[r2SCAN+rVV10] NSeTa (space group R-3m, #166): calculated minimum direct energy gap = 0.42 eV, calculated Eg (with SOC) = 0.00 eV